Computed values

r²SCAN predicts that TiNb₃O₈ (P4̄m2) has a conventional cell volume of 154.9 Å³ and a number of atoms in the cell of 12.
r2SCAN+rVV10 predicts that Rb₂Cu₂ThSe₄ (C2/m) has a conventional cell volume (18 atoms) of 478.8 Å³.
r²SCAN gives GeSi₂O₆ (P4₃2₁2) a conventional cell volume of 515.5 Å³, a number of formula units Z of 4 and a volume per atom of 14.32 Å³.
r²SCAN predicts that LuRuO₄ (P2/c) has a conventional cell volume of 140.9 Å³ and a number of atoms in the cell of 12.
r²SCAN gives ScNi₄Ir (F4̄3m) a conventional cell volume (Z = 4) of 298.3 Å³.
r2SCAN+U predicts that K₂MgCrF₆ (Cmmm) has a conventional cell volume (20 atoms) of 272.0 Å³ and a volume per atom of 13.60 Å³.
r²SCAN predicts that HfRh6Ga (P4/mmm) has a conventional cell volume (Z = 1) of 115.5 Å³.
r2SCAN+D3(BJ) predicts that SrBi₂O₄ (C2/m) has a conventional cell volume of 502.5 Å³ and a number of atoms in the cell of 28.
MACE-MPA-0 (machine-learned potential) gives TaIr (Cmmm) a conventional cell volume of 130.0 Å³ and a number of formula units Z of 4.
DFT-LDA gives ordered SnS₀.₅Se₀.₅ (Pmc2₁) a conventional cell volume (8 atoms) of 195.6 Å³.
SevenNet-0 (machine-learned potential) predicts that Mg₂Nb₂Se₇ (C2/m) has a conventional cell volume (22 atoms) of 636.0 Å³.
HSE gives alpha-P₃N₅ (C2/c) a conventional cell volume (32 atoms) of 391.2 Å³.
r2SCAN+D4 gives β-BiI a conventional cell volume (Z = 8) of 663.2 Å³.
AM05 gives V2CSb (P63/mmc) a conventional cell volume (Z = 2) of 106.3 Å³.
LAK gives MgY₂Cu (P4/mmm) a conventional cell volume (Z = 1) of 100.9 Å³.
r²SCAN predicts that Li₂RaMg(PO₄)₂ (P3̄) has a conventional cell volume of 169.0 Å³ and a number of formula units Z of 1.